DFT results

formula & functional & remark & result \\
\hline
amorphous 19.8Ta$_2$O$_5$–37.1WO$_3$–22.8BaO–20.4TiO$_2$ (mol%) & r²SCAN+rVV10 & a learned potential made the glass; this method failed its lab check; its conductivities tend to be low & thermal conductivity at 100 K from Allen-Feldman theory 0.268 W/mK; thermal conductivity at 150 K from Allen-Feldman theory 0.344 W/mK; thermal conductivity at 200 K from Allen-Feldman theory 0.400 W/mK; thermal conductivity at 250 K from Allen-Feldman theory 0.443 W/mK; thermal conductivity at 400 K from Allen-Feldman theory 0.520 W/mK; thermal conductivity at 500 K from Allen-Feldman theory 0.546 W/mK \\
amorphous Si53C30H10N7 at 2.502 g/cm³ & r²SCAN+rVV10 & a learned potential made the glass; this method failed its lab check; its conductivities tend to be low & thermal conductivity at 100 K from Allen-Feldman theory 0.426 W/mK; thermal conductivity at 150 K from Allen-Feldman theory 0.638 W/mK; thermal conductivity at 200 K from Allen-Feldman theory 0.783 W/mK; thermal conductivity at 250 K from Allen-Feldman theory 0.881 W/mK; thermal conductivity at 400 K from Allen-Feldman theory 1.03 W/mK; thermal conductivity at 500 K from Allen-Feldman theory 1.08 W/mK \\
amorphous 43.1CaO–19.8Al$_2$O$_3$–37.1SiO$_2$ (mol%) & r²SCAN+rVV10 & a learned potential made the glass; this method failed its lab check; its conductivities tend to be low & thermal conductivity at 600 K from Allen-Feldman theory 1.06 W/mK \\
amorphous Sn47Zn39In8Ge6 oxide & r²SCAN+rVV10 & a learned potential made the glass; this method failed its lab check; its conductivities tend to be low & thermal conductivity at 600 K from Allen-Feldman theory 0.910 W/mK \\